DFT results

## KBiHf₂O₆ (space group R3)
r²SCAN results
unit cell volume (hexagonal axes, 30 atoms): 417.3 Å³
volume per atom: 13.91 Å³

## AlTaO₄ (aluminum tantalate) (space group P-4m2)
SevenNet-l3i5+D3(BJ) (machine-learned potential) results
unit cell volume: 59.12 Å³
number of atoms in the cell: 6

## A15 niobium-germanium
GGA-PBE results
unit cell volume (8 atoms): 137.4 Å³

## Rb2PdAgF6 (space group Fm-3m)
PET-MAD-S 1.6 (machine-learned potential) results
unit cell volume (40 atoms): 649.8 Å³

## Be₄IrIn (space group F-43m)
GGA-PBEsol results
unit cell volume (24 atoms): 252.9 Å³
volume per atom: 10.54 Å³

## Mo₅Pd (space group Cmmm)
optPBE-vdW results
cell volume V: 190.2 Å³
number of formula units Z: 2

## Ga₃BN₄ (space group Cm)
r²SCAN results
unit cell volume: 158.9 Å³
number of atoms in the cell: 16

## Cs₃AsO₄ (cesium arsenate) (space group I-42m)
GGA-PBE results
cell volume V (16 atoms): 407.7 Å³

## Ag₂S (silver sulfide) (space group Pn-3m)
r²SCAN results
remark: doubtful
unit cell volume: 156.2 Å³
number of atoms in the cell: 6
volume per atom: 26.03 Å³

## Pb₂SnHgTe₄ (space group R-3m)
SevenNet-0 (machine-learned potential) results
unit-cell volume (hexagonal axes): 794.8 Å³
number of formula units Z: 3

## Bi₄O₇ (space group P-1)
HSE06+D3 results
unit-cell volume: 330.4 Å³
number of atoms in the cell: 22

## Rh5Pb (space group P2/m)
PET-OMAD-S (machine-learned potential) results
unit cell volume (Z = 1): 89.28 Å³

## GdAuTe2 (space group P-421m)
r2SCAN+rVV10 results
unit cell volume (8 atoms): 229.9 Å³

## TiNbMn₄ (space group P-3m1)
HISS results
remark: doubtful: the cells may be in different spin or electronic states, so their differences needn't come from the stated change
cell volume V: 147.9 Å³
number of atoms in the cell: 12

## WV₃N₄ (space group P3m1)
PET-OMat-S (machine-learned potential) results
cell volume (Z = 1): 89.50 Å³

## K₂AuTlI₆ (space group P4/mmm)
SevenNet-0 (machine-learned potential) results
unit cell volume: 446.2 Å³
number of atoms in the cell: 10

## KFe2IO6 (space group R3)
SevenNet-0 (machine-learned potential) results
conventional cell volume (hexagonal axes): 397.9 Å³
number of formula units Z: 3

## Ir₂S₃ (iridium(III) sulfide) (space group Pbcn)
DFT-LDA results
unit cell volume (20 atoms): 304.2 Å³
volume per atom: 15.21 Å³

## BaHfS₄ (space group C2/c)
SevenNet-l3i5 (machine-learned potential) results
cell volume V (Z = 4): 741.4 Å³

## MgCd₄Se₅ (space group I-4)
GGA-PBEsol results
cell volume (20 atoms): 554.1 Å³
volume per atom: 27.70 Å³

## AlSiCN (space group Pmc2₁)
r²SCAN results
unit cell volume: 332.2 Å³
number of formula units Z: 8
volume per atom: 10.38 Å³

## Sr₃CaRuN₄ (space group P1)
r²SCAN results
volume of the conventional unit cell: 316.9 Å³
number of atoms in the cell: 18

## YLu₃O₆ (space group Cm)
GGA-PBEsol results
volume of the unit cell: 253.7 Å³
number of atoms in the cell: 20

## NaLiSrSiO₄ (space group I-4)
optB88-vdW results
unit cell volume (Z = 2): 193.4 Å³

## Sc₂AlSb (space group Cmcm)
GGA-PBEsol results
cell volume: 364.1 Å³
number of formula units Z: 4

## NaMnAsO4 (space group Pnma)
SevenNet-0 (machine-learned potential) results
remark: not the ground state
unit cell volume (Z = 4): 375.1 Å³
volume per atom: 13.40 Å³

## AgAlB4C4 (space group P2/m)
PET-OMat-S (machine-learned potential) results
unit cell volume: 95.92 Å³
number of atoms in the cell: 10
volume per atom: 9.592 Å³

## CaYAuAg (space group F-43m)
HSE results
unit cell volume (16 atoms): 382.2 Å³
volume per atom: 23.89 Å³

## MnAlB (space group C2/m)
PET-OMat-S (machine-learned potential) results
conventional cell volume: 125.9 Å³
number of formula units Z: 4

## HgZnO2 (space group I-42d)
r²SCAN results
volume of the conventional unit cell: 229.8 Å³
number of formula units Z: 4
volume per atom: 14.36 Å³

## KCa₂PuO₆ (space group R3)
r2SCAN+U results
conventional cell volume (hexagonal axes): 471.9 Å³
number of formula units Z: 3
volume per atom: 15.73 Å³

## LiH (space group F-43m)
r2SCAN+rVV10 results
unit cell volume (8 atoms): 78.56 Å³